{"compound": "Mg2B", "space_group": "P-3m1", "system": "(11-20) surface, 7.8 Å film", "method": "DFT (PBEsol)", "work function [eV]": 3.79}
{"compound": "Ba2PdIrO6", "space_group": "C2/m", "method": "DFT (r2SCAN)", "mean Bader basin volume (Ba) [Å³]": 23.6, "mean Bader basin volume (Pd) [Å³]": 11.4, "mean Bader basin volume (Ir) [Å³]": 11.9, "mean Bader basin volume (O) [Å³]": 13.3}
{"compound": "SrGa3Al9O19", "space_group": "P63/mmc", "method": "r2SCAN shifted to the HSE06 gap", "refractive index at long wavelengths": 1.75, "electronic permittivity": 3.08, "refractive index at 589 nm": 1.77, "birefringence at long wavelengths": 0.012, "birefringence at 589 nm": 0.012, "Abbe number": 68}
{"compound": "Nb₄Mn₆NiBe", "space_group": "P3̄m1", "method": "DFT (r2SCAN)", "computed band gap [eV]": 0.00}
{"compound": "Sc₂ZrFe", "space_group": "Imm2", "method": "DFT (r2SCAN)", "largest spin moment within a sphere [μB]": 1.53}
{"compound": "CsCuS3", "space_group": "C2/c", "method": "r2SCAN+rVV10", "volume [Å³/atom]": 24.6}
{"compound": "Ba₃Rh₇B₂", "space_group": "R3̄m", "method": "DFT (r2SCAN)", "width of hyperbolic range [eV]": 0.00, "mean interband ε2 from 800 to 2500 nm": 42}
{"compound": "cubic antiperovskite Ca₃AsN", "method": "HSE06 with spin–orbit coupling", "undoped Seebeck coefficient with scattering by density of states (900 K) [μV/K]": 0}
{"compound": "TiTa₂AlC₂", "space_group": "P6₃/mmc", "method": "DFT (r2SCAN)", "elastic constant (C11) [GPa]": 414, "elastic constant (C12) [GPa]": 109, "elastic constant (C13) [GPa]": 129, "elastic constant (C33) [GPa]": 380, "elastic constant (C44) [GPa]": 168}
{"compound": "Zn₃(BO₃)(PO₄)", "space_group": "Cm", "system": "electron carriers", "method": "HSE06 with spin–orbit coupling", "Seebeck coefficient at 900 K (doping 1e+18 per cm³) [μV/K]": -533, "Seebeck coefficient at 900 K (doping 1e+19 per cm³) [μV/K]": -337, "Seebeck coefficient at 900 K (doping 1e+20 per cm³) [μV/K]": -155}
{"compound": "MgCr₂S₄", "space_group": "P3̄m1", "method": "r2SCAN+rVV10", "energy above hull [meV/atom]": 89, "cohesive energy [eV/atom]": 4.25, "density [g/cm³]": 3.49}
{"compound": "KCaYBr₆", "space_group": "P3̄1c", "method": "r2SCAN+rVV10", "volume [Å³/atom]": 35.3}
{"compound": "Mg₂CdS₃", "space_group": "Fdd2", "system": "Al replacing Mg (AlMg), lattice site 8a (0 0 0), growth environment most favourable for its incorporation", "method": "r2SCAN with HSE06 band edges", "formation energy with Fermi level at valence band top (charge +1) [eV]": -2.41, "formation energy with Fermi level at valence band top (charge 0) [eV]": 1.09, "formation energy with Fermi level at valence band top (charge -1) [eV]": 5.31}
{"compound": "cinnabar-type HgSe", "space_group": "P3221", "system": "at 1 GPa", "method": "rev-vdW-DF2", "lowest optical phonon at the zone centre (negative if imaginary) [cm⁻¹]": 30.73}
{"compound": "Ca₃LaTi₄O₁₂", "space_group": "Pm", "method": "r2SCAN+U", "magnetisation [T]": 0.051, "spin polarisation at Fermi level [%]": 97}
{"compound": "CsKRb₂Mg₄P₄", "space_group": "I4mm", "system": "(100) in-plane biaxial strain of +2%, no out-of-plane cell relaxation", "method": "GW (G0W0@r2SCAN)", "computed smallest direct gap [eV]": 2.475}